Simulation summary

According to DFT-r2SCAN, Ir3Pt2Cu3 in P-6m2 has a bulk modulus of 260 GPa.
According to DFT-PBE, RbNa5O3 in P3m1 has a bulk modulus of 18 GPa.
According to PET-OMAD-S (machine-learned potential), Ga3Nb in I4/mmm has a bulk modulus of 123 GPa.
According to DFT-r2SCAN, TiNa2Si4O11 in I4 has a bulk modulus of 56 GPa.